Calculated properties

Within GGA-PBEsol, Al2SnO5 [Cmcm] (remark: without LO-TO splitting) is found to have a top optical phonon of 850 cm⁻¹.

Within r2SCAN+rVV10, C₉H₈N₂O₆ [P1̄, triclinic] is found to have a mean Bader charge (C) of 0.50 e, a mean Bader charge (H) of 0.29 e, a mean Bader charge (O) of -0.98 e and a mean Bader charge (N) of -0.46 e.

A Zn interstitial defect (Znᵢ) in a-O₇₁.₄₃Ta₂₈.₅₇ (mean over sites) was studied in HSE (remark: this method failed its lab check; a learned potential made the glass; only 3 of 6 sites gave a value), where its effective correlation energy U (charge +1) equals -0.83 eV.

Within r²SCAN, LuO₈Se₂Tl [P3̄m1, trigonal] is found to have an energy above hull of 14 meV/atom, a cohesive energy of 4.32 eV/atom, a density of 5.11 g/cm³ and a formation energy with spin-orbit coupling of -1.446 eV/atom.

A (110) slab of silica (SiO₂) [Cmc2₁, orthorhombic] was studied in r2SCAN+rVV10, where its surface energy equals 1.56 J/m². In experiments on SiO2 (amorphous), the mean surface energy is 0.26 J/m² (296 K, total surface energy (enthalpy), heat of solution).

BiGd₃O₇ [P1̄, triclinic] (at 300 K) was studied in r²SCAN, where its lattice thermal conductivity (a) equals 3.2 W/(m K), its lattice thermal conductivity (b) equals 3.1 W/(m K) and its lattice thermal conductivity (c) equals 3.5 W/(m K).

Within r²SCAN, Au₃CaPt [Cmcm, orthorhombic] is found to have a states at Fermi level with spin-orbit coupling of 0.34 per eV per atom.

HfSc₅ [Amm2, orthorhombic] was studied in r²SCAN, where its shear modulus equals 38.1 GPa, its Young's modulus equals 95.3 GPa, its Poisson ratio equals 0.25, its density equals 4.59 g/cm³, its hydrostatic bulk modulus equals 63.8 GPa and its universal anisotropy index equals 0.03.